Al2C (aluminum carbide) (Fm-3m, #225) by r2SCAN => volume of the conventional unit cell 153.7 Å³, number of atoms in the cell 12
CaCeO3 (Pnma) by r2SCAN => volume of the conventional unit cell (20 atoms) 295.6 Å³
CuFeMn2O6 (copper iron manganese oxide) (R3, #146) by PBEsol => volume of the conventional unit cell (hexagonal axes, Z = 3) 282.6 Å³
CaIn2As2 (calcium indium arsenide) (R-3m, #166) by r2SCAN+D4 => volume of the conventional unit cell (hexagonal axes, Z = 3) 399.6 Å³
Cs2CO3 (P2_1/c, #14) by PBE+D3 => volume of the conventional unit cell (24 atoms) 516.7 Å³
Tl2BaTiF8 (P2/m) by r2SCAN => volume of the conventional unit cell (Z = 1) 221.5 Å³, volume per atom 18.46 Å³
K3NaN4F2 (Cm, #8) by PET-MAD-S 1.6 (machine-learned potential) => volume of the conventional unit cell 334.4 Å³, number of formula units Z 2
SrO6Br2 (C2/c, #15) by HSE06 => volume of the conventional unit cell (36 atoms) 605.7 Å³
CaAgSi2 (calcium silver silicide) (Cmcm, #63) by r2SCAN => volume of the conventional unit cell 314.1 Å³, number of formula units Z 4
chalcopyrite AgAlSe2 (I-42d, #122) by MACE-MPA-0 (machine-learned potential) => volume of the conventional unit cell 406.3 Å³, number of atoms in the cell 16
gray tin (Sn) by PBEsol => volume of the conventional unit cell 279.3 Å³, number of atoms in the cell 8, volume per atom 34.92 Å³
AgNbO3 (silver niobium oxide) (R-3c, #167) by MACE-MPA-0 (machine-learned potential) => volume of the conventional unit cell (hexagonal axes, Z = 6) 415.1 Å³, volume per atom 13.84 Å³
InB3N2As2 (Pmm2) by PET-MAD-S 1.6+D3(BJ) (machine-learned potential) => volume of the conventional unit cell 122.7 Å³, number of formula units Z 1
TiS (P63/mmc) by PET-MAD-S 1.6 (machine-learned potential) => volume of the conventional unit cell (4 atoms) 59.65 Å³, volume per atom 14.91 Å³
Mn4CrS8 (R-3m) by r2SCAN => volume of the conventional unit cell (hexagonal axes) 716.8 Å³, number of atoms in the cell 39
Zr2CdN (zirconium cadmium nitride) (Cmcm, #63) by OFR2 => volume of the conventional unit cell (Z = 4) 267.7 Å³
Nb2GeN (Cmcm, #63) by r2SCAN => volume of the conventional unit cell (Z = 4) 219.2 Å³
Ge3NbO8 (Cmmm, #65) by LDA => volume of the conventional unit cell 221.8 Å³, number of atoms in the cell 24
TlYbF3 (Pm-3m) by SevenNet-l3i5 (machine-learned potential) => volume of the conventional unit cell (5 atoms) 88.50 Å³, volume per atom 17.70 Å³
SiGe (P3m1, #156) by r2SCANh => volume of the conventional unit cell (8 atoms) 169.5 Å³
CsYSe2 (cesium yttrium selenide) (R-3m, #166) by r2SCAN+rVV10 => volume of the conventional unit cell (hexagonal axes) 383.6 Å³, number of formula units Z 3, volume per atom 31.97 Å³
B11 TiAu by PBEsol => volume of the conventional unit cell (4 atoms) 65.68 Å³, volume per atom 16.42 Å³
Cu3Mo2O9 (Pnma) by r2SCAN => volume of the conventional unit cell 775.6 Å³, number of atoms in the cell 56